According to PBEsol, ZrBa₆Se₅O₃ in Fmm2 (remark: without LO-TO splitting) has a top optical phonon of 603 cm⁻¹. At the MACE-MPA-0 (machine-learned potential) level, MgTa₃N in Cmcm (remark: without LO-TO splitting) shows a top optical phonon of 462 cm⁻¹. According to PBEsol, Ga₄NP₂Sb in P3m1 (uniaxial strain ε = -1% along [11̄00]) (remark: without LO-TO splitting) has a top optical phonon of 589 cm⁻¹. At the r2SCAN level, CuCaBaO₃ in C2/m (remark: without LO-TO splitting) shows a top optical phonon of 532 cm⁻¹. At the PBEsol level, MoW₂GeC₄ in P3m1 (+1% isotropic strain within the (112̄0) plane) (remark: without LO-TO splitting) shows a top optical phonon of 719 cm⁻¹. According to r2SCAN, Pt3Sb in I4/mmm (remark: has imaginary modes; without LO-TO splitting) has a top optical phonon of 165 cm⁻¹. At the MACE-MPA-0 (machine-learned potential) level, Mg₅Cd₂O₇ in R3m (remark: without LO-TO splitting) shows a top optical phonon of 594 cm⁻¹. According to HSE06, Ge5MoRh4 in P4/mmm (remark: without LO-TO splitting) has a top optical phonon of 217 cm⁻¹.